DFT results

Compound  Symmetry  Case  Method  Result
MoIr₂  No. 62  -  DFT (r2SCAN)  shortest Mo–Ir bond length 2.69 Å
YCuTeS  No. 14  Mg replacing Y (Mg_Y), at the defect's most favorable μ limit  r2SCAN with HSE06 band edges  defect formation energy of the 0 charge state for E_F at the valence band edge 1.41 eV; defect formation energy of the -1 charge state for E_F at the valence band edge 1.42 eV